First-principles data

intermetallic NbWMo [C2/m, No. 12] was studied in DFT-r2SCAN, where its main component Vzz of the EFG tensor at Mo equals 0.23 ×10²¹ V/m², its quadrupole asymmetry parameter for molybdenum equals 0.41, its modulus of the molybdenum nuclear quadrupole coupling e²Qq/h equals 0.121 MHz and its max. NQR freq. (Mo) equals 0.035 MHz. Within r2SCAN shifted to the HSE06 gap, RbFeNbS₃ (rubidium iron niobium sulfide) [P2₁/m, No. 11] is found to have a refractive index extrapolated to infinite wavelength of 3.37, a high-frequency dielectric constant of 11.4, a 589 nm refractive index of 2.87, a zero-frequency electronic birefringence Δn(0) of 1.356, a double refraction for 589 nm light of 0.168 and an absorption threshold for vertical transitions at α = 1 μm⁻¹ of 0.77 eV. Cs₃Ca₂PbF₉ (cesium calcium lead fluoride) [P-3m1, No. 164] was studied in r2SCAN shifted to the HSE06 gap + SOC, where its refractive index extrapolated to infinite wavelength equals 1.57, its high-frequency dielectric constant equals 2.48, its 589 nm refractive index equals 1.59, its zero-frequency electronic birefringence Δn(0) equals 0.000, its double refraction for 589 nm light equals 0.000 and its constringence equals 52. Within DFT-r2SCAN, Ti₂MnFePt₂Al₂ [P-4m2, No. 115] is found to have a magnetization M of 0.00 μB/atom. Electrons in AlGeP [P3m1] was studied in r2SCAN + SOC (remark: The undoped crystal's own electrons and holes change the coefficient by 10 μV/K or more up to 10¹⁸ per cm³ at 900 K, and the second set's often at heavier doping and lower temperature too. Those values hang on the gap, and on giving electrons and holes the same relaxation time. r2SCAN usually makes a gap too narrow. HSE06 gives these bands a gap of 1.20 eV), where its Seebeck coefficient at 300 K and a carrier concentration of 1e+18 cm⁻³ equals -521 μV/K, its Seebeck coefficient at 300 K and a carrier concentration of 1e+19 cm⁻³ equals -324 μV/K, its Seebeck coefficient at 300 K and a carrier concentration of 1e+20 cm⁻³ equals -146 μV/K and its Seebeck coefficient at 300 K and a carrier concentration of 1e+21 cm⁻³ equals -45 μV/K. Hf2Si [I4/mcm] (+1.2% biaxial strain in the (001) plane) was studied in PET-OMAD-S (machine-learned potential), where its softest optical mode frequency at q = 0 (negative if unstable) equals 98.61 cm^-1. Within r2SCAN+rVV10 with HSE06 band edges, O incorporated on the Se sublattice (O_Se) in BaAsSe₃ [P2₁/c, No. 14] (site 4e at 0.13 0.19 0.95, in the growth that favours it most) (remark: further charges may be stable) is found to have a defect formation enthalpy with the Fermi energy at midgap of 0.56 eV. Within TM, RhPd5 [P4/mmm] (-3% biaxial strain in the (100) plane, other dimensions held) is found to have an electronic density of states near the Fermi level (within about 0.2 eV) of 1.832 states/eV per atom, an E(ε) − E(0) of 43.77 meV/atom and a mean in-plane stress σ∥ (positive = tensile) of -17.23 GPa. Within the study of a defect (r2SCAN+rVV10, against HSE06's band edges), interstitial H (Hᵢ) in Cs₂PdI₄ (cesium palladium iodide) [P4/mmm, No. 123] is found to have a ΔEf of the defect at midgap under optimal growth conditions for its formation of 1.54 eV. Sr2AgP [Cmcm] was studied in r2SCAN+rVV10, where its atomic volume equals 31.9 A^3/atom. Within DFT-r2SCAN, BaBiO₂Cl(101) surface [Cmcm, No. 63] (outermost layer 0.5 Cl (out of BaBiCl), subsurface O, BaBiCl₀.₅ (out of BaBiCl) and O) is found to have a surface energy per unit area of 0.66 J/m^2. P incorporated on the Si sublattice (P_Si) in two-layer pseudowollastonite (CaSiO₃) [C2/c, No. 15] (site 4e at 0 0.84 0.25, in the growth that favours it most) was studied in r2SCAN with HSE06 band edges, where its defect formation enthalpy with the Fermi energy at midgap equals 0.09 eV. C10H12CoN2O6S [C2/c] was studied in r2SCAN+rVV10 shifted to the HSE06 gap, where its refractive index extrapolated to infinite wavelength equals 1.71, its high-frequency dielectric constant equals 2.94, its 589 nm refractive index equals 1.75, its zero-frequency electronic birefringence Δn(0) equals 0.298, its double refraction for 589 nm light equals 0.335 and its constringence equals 27. CsK₂Sb (cesium potassium antimonide) [Fm-3m, No. 225] was studied in r2SCAN+rVV10 and r2SCAN, where its position of the strongest infrared absorption band equals 105 cm^-1, its integrated molar absorption coefficient of the strongest IR band equals 223 km/mol, its total infrared intensity equals 367 km/mol and its frequency of the highest polar LO mode equals 126 cm^-1. Ba₄SrSn₅O₁₅ (barium strontium tin oxide) [R-3m, No. 166] was studied in DFT-r2SCAN, where its number of 5p electrons per barium atom in filled states equals 5.9, its occupied Ba 5p band centre relative to the VBM equals -10.28 eV, its number of 5s electrons per tin atom in filled states equals 0.6, its occupied Sn 5s band centre relative to the VBM equals -6.73 eV, its number of 5p electrons per tin atom in filled states equals 0.9 and its occupied Sn 5p band centre relative to the VBM equals -3.91 eV. Within DFT-r2SCAN, ZrTi2Nb [P4/mmm] is found to have a main component Vzz of the EFG tensor at Zr of -4.43 ×10²¹ V/m², a quadrupole asymmetry parameter for zirconium of 0.00, a modulus of the zirconium nuclear quadrupole coupling e²Qq/h of 18.8 MHz, a max. NQR freq. (Zr) of 5.65 MHz, a main component Vzz of the EFG tensor at Ti of 0.75 ×10²¹ V/m² and a quadrupole asymmetry parameter for titanium of 0.00. Within DFT-r2SCAN, the (01-12) surface of Ti3Ru4Zn [R-3m] (ending in half a plane of Ti over 2 Ru) is found to have a displacement of surface titanium atoms away from the middle of the slab of -0.29 angstrom. Na₄SeS [I4₁/amd, No. 141] was studied in DFT-HSE06, where its calculated smallest direct gap equals 3.26 eV and its calculated band gap including spin-orbit coupling equals 3.19 eV. Y3InTe2 [Immm] was studied in r2SCAN+rVV10, where its thermal-conductivity-weighted median phonon mean free path at 300 K from r2SCAN BTE calculations equals 35.4 nm and its r2SCAN BTE 4ph share of heat-carrying phonon scattering at T = 300 K equals 10.4 %. Within DFT-HSE06, ZrPtSi [Pnma] is found to have a calculated band gap including spin-orbit coupling of 0.00 eV. Within DFT-r2SCAN, U₂N₂Se [P-3m1, No. 164] is found to have an atomic volume of 17.9 A^3/atom. Within r2SCAN+rVV10, K₂As₂Se₃S [P1, No. 1] is found to have an occupied Se 4p band centre relative to the VBM of -1.93 eV, a number of 3p electrons per sulfur atom in filled states of 4.8 and an occupied S 3p band centre relative to the VBM of -1.82 eV. Within PET-OMat-S (machine-learned potential), HfV₃Cd₂C₂ (hafnium vanadium cadmium carbide) [P3m1, No. 156] is found to have an atomic volume of 14.6 A^3/atom. Ca₄As₃ (calcium arsenide) [Pbam, No. 55] was studied in DFT-r2SCAN, where its r2SCAN gap without SOC equals 0.77 eV.